We ran rVV10 on ordered InSbS₁.₅Te₁.₅ (R3̄m) (at the lattice parameters of Bi₂Sb₂S₃Te₃) and found that its lowest q = 0 optical phonon frequency ν_opt (minus sign if imaginary) is -113.1 cm^-1.
When SiBiTe3 (P-31m) is calculated with HSE06+D3, the lowest q = 0 optical phonon frequency ν_opt (minus sign if imaginary) is 23.60 cm^-1.